Formula & Space group & Method & Result \\
\hline
IrRuCo₂ & I4̄m2 & r2SCAN meta-GGA & electric field gradient Vzz at Ru -0.61 ×10²¹ V/m²; quadrupole asymmetry parameter for ruthenium 0.00 \\
NbPtSi on 4H-SiC(0001) & - & r2SCAN meta-GGA & γ_int 1.95 J/m^2 \\